DFT results

r2SCAN+rVV10 run on YTeO₃(NO₃) in Cmce (remark: without LO-TO splitting) finished: highest-frequency Γ mode without LO–TO splitting = 1554 cm^-1
r2SCAN+U+rVV10 run on Mn₃In₂F₈ in C2/m finished: maximum phonon frequency = 433 cm^-1, highest LO phonon frequency at Γ = 426 cm^-1, phonon band centre = 207 cm^-1, TD derived from the average phonon frequency = 397 K, largest gap in the phonon spectrum = 0 cm^-1, phonon zero-point energy EZP = 38.5 meV/atom
r²SCAN run on monoclinic BaBiO₃ in C2/m, C(O) center (3-fold site), C doping level: 8.33% finished: lattice parameter a = 10.65 Å, b-axis length = 6.154 Å, lattice parameter c = 6.274 Å, average bond length at the dopant site (2 nearest neighbors) = 2.206 Å, relative change in volume per atom = -0.083 %
r2SCAN+rVV10 run on ZrAsS in P4/nmm finished: average volume per atom = 18 Å3/atom
r²SCAN run on Ca₂RhIrO₆ in C2/m finished: main component Vzz of the EFG tensor at Ca = 0.83 ×10²¹ V/m², Ca-site field-gradient asymmetry parameter = 0.25, magnitude of the Ca quadrupole coupling constant = 0.823 MHz, frequency of the uppermost Ca NQR line = 0.175 MHz, main component Vzz of the EFG tensor at Rh = -4.47 ×10²¹ V/m², Rh-site field-gradient asymmetry parameter = 0.43
HSE06 run on Ta₇O₁₆(BO₃) in Pm finished: ΔHf = -2.9 eV atom⁻¹
r²SCAN run on TiMnCoGe in F-43m, at 600 K finished: heat-carrier mean free path (median) = 14 nm, median vg of heat-carrying phonons = 2.9 km/s, median lifetime of heat-carrying phonons = 5.6 ps
r²SCAN run on NiSb on InGaP2(110) finished: areal energy density of the interface = 0.88 J m⁻²
PBE0 run on RbPaF₆ in Cmme finished: theoretical bandgap = 7.3 eV
r²SCAN run on Ti₃Ni₄Sb₄ in I4̄2m, temp. 600 K finished: lattice thermal conductivity κL of an individual 100 nm crystallite along the a axis = 3.4 W/m·K, b-axis lattice thermal conductivity of a single 100 nm grain = 3.4 W/m·K, c-axis κph within one 100 nm crystallite = 3.0 W/m·K
r²SCAN run on LiCeU₂Se₄ in P2/m finished: ΔHf = -1.7 eV atom⁻¹
r2SCAN+rVV10 run on Pb₆Bi₂Po₂S₇ in R3̄m finished: ΔE_hull = 2 meV/atom, cohesive energy = 3.50 eV atom⁻¹, volumetric mass density = 7.98 g cm⁻³, SOC-corrected formation energy = -0.434 eV atom⁻¹
r²SCAN run on Cu₂Ga₂TeSe₃ in C2, temp. 300 K finished: cubic-to-harmonic force ratio in percent at classical thermal displacements = 21, percentage contribution of four-phonon processes to the scattering of heat-carrying phonons = 13, coherence contribution to lattice thermal conductivity in percent = 2
r2SCAN+rVV10 run on US₄I in P1̄ finished: ωp = 0.86 eV, vF,rms = 1.87 ×10⁵ m/s, ρλ = 146 ×10⁻¹⁶ Ω m², minimum unscreened plasma frequency = 0.13 eV, ħω_p (max) = 1.20 eV, ρλ product along the best axis = 80.4 ×10⁻¹⁶ Ω m²
GGA-PBEsol run on TaNi₅ in F4̄3m, +1.2% [111] uniaxial strain (remark: without LO-TO splitting) finished: highest-frequency Γ mode without LO–TO splitting = 463 cm^-1
HSE06+D3 run on AuPS₂ in Pm, +2% (100) biaxial strain finished: theoretical bandgap = 1.4 eV
GGA-PBEsol run on PuSi₃ in P4/mmm finished: ΔHf = -0.6 eV atom⁻¹
r2SCAN+rVV10 run on Pt₂NiPdSe₈ in P1̄ finished: DOS within ~0.4 eV of EF = 0.339 states/eV per atom
r2SCAN+rVV10 run on CsMgBr₃ in P6₃/mmc finished: vib. free energy (50 K) = 19 meV/atom, vib. free energy (100 K) = 11 meV/atom, vib. free energy (200 K) = -19 meV/atom, vib. free energy (298 K) = -61 meV/atom, vib. free energy (600 K) = -233 meV/atom, vib. free energy (1000 K) = -521 meV/atom
HSE06+BSE run on Ba₂CdWO₆ in I4/m, at a pressure of 4 GPa finished: ground-state direct-exciton binding energy = 1.003 eV, energy of the lowest optically active exciton = 4.217 eV, refractive index n at 589 nm with electron-hole interaction = 2.258
G0W0 from r2SCAN run on Cd₂OS in I4̄2d finished: theoretical Eg^QP (G₀W₀) = 1.40 eV
HSE06 run on MnSnO₄ in Cmmm finished: average volume per atom = 11 Å3/atom
r2SCAN+rVV10 run on I4/mcm Ta2Si(101) on P4/nmm Ba2OTe(001) finished: shortest interfacial contact distance = 2.94 Å, dipole potential step across the interface = 1.56 eV
r²SCAN run on Ra₂Cu(OH)₆ in P2₁/c finished: ΔE_hull = 0.0 meV/atom, cohesive energy = 4.10 eV atom⁻¹, volumetric mass density = 5.89 g cm⁻³, SOC-corrected formation energy = -1.578 eV atom⁻¹